compound	symmetry	theory	theoretical least direct gap with spin-orbit coupling [eV]	experiment
Ca2 Hf3 O8	C2/m, No. 12	DFT (r2SCAN)	4.86	-
Ba1 Ca1 I4	P2/m, No. 10	r2SCAN+rVV10	3.40	-
Cu10 S13 Te4	Cm, No. 8	DFT (r2SCAN)	0.81	-
Se1 Te1 Zn2	P3m1, No. 156	r2SCAN+rVV10	0.74	ZnSe0.5Te0.5 (alloy, F-43m): band gap = 2.3 eV
PbTiO3	C2/m	r2SCAN+rVV10	2.81	-